Calculated properties

[r2SCAN meta-GGA] double perovskite AlH6LiNa2: average ε∞ = 3.319, direction-averaged n(0) = 1.822, birefringence (ne − no) = 0.000